Simulation summary

We ran r²SCAN+rVV10 on ordered Ba0.5Sr1.5Ir (C2/m) and found that its shear modulus is 10.4 GPa, its E is 27.2 GPa, its Poisson coefficient is 0.31, its volumetric mass density is 5.67 g/cm³, its K is 21.2 GPa and its universal anisotropic index is 5.9.

When CmSCl (P21/c) is calculated with r²SCAN+rVV10, the shear modulus is 23.4 GPa, the E is 60.5 GPa, the Poisson coefficient is 0.29, the volumetric mass density is 6.74 g/cm³, the K is 44.3 GPa and the universal anisotropic index is 1.1.

When Al3Au4InLa2 (P-4m2) is calculated with r2SCAN, the shear modulus is 35.5 GPa, the E is 95.2 GPa, the Poisson coefficient is 0.34, the volumetric mass density is 9.68 g/cm³, the K is 98.8 GPa and the universal anisotropic index is 0.38.

We ran r2SCAN on Sc2ZrRh3Si3 (Amm2) and found that its shear modulus is 89.6 GPa, its E is 229 GPa, its Poisson coefficient is 0.28, its volumetric mass density is 6.71 g/cm³, its K is 174 GPa and its universal anisotropic index is 0.25.

When Ge5Pt6 (P21/m) is calculated with r2SCAN, the shear modulus is 55.6 GPa, the E is 150 GPa, the Poisson coefficient is 0.35, the volumetric mass density is 14 g/cm³, the K is 162 GPa and the universal anisotropic index is 0.54.

We ran r²SCAN+rVV10 on InBi (Immm) and found that its shear modulus is 22.7 GPa, its E is 59.2 GPa, its Poisson coefficient is 0.31, its volumetric mass density is 9.17 g/cm³, its K is 51.2 GPa and its universal anisotropic index is 1.6.

We ran r2SCAN on Cu2AuSiSe4 (I-42m) and found that its shear modulus is 21.4 GPa, its E is 58.5 GPa, its Poisson coefficient is 0.37, its volumetric mass density is 6.39 g/cm³, its K is 72.4 GPa and its universal anisotropic index is 1.3.

When Co3Si2Y (Imma) is calculated with r2SCAN, the shear modulus is 118 GPa, the E is 292 GPa, the Poisson coefficient is 0.23, the volumetric mass density is 6.70 g/cm³, the K is 182 GPa and the universal anisotropic index is 0.05.